Simulation summary

Be2Mg5S4Se3 in R3m, No. 160 by DFT-PBEsol → heat of formation -1.15 eV/atom
V6Cr5Rh in Immm, No. 71 by DFT-r2SCAN → heat of formation -0.11 eV/atom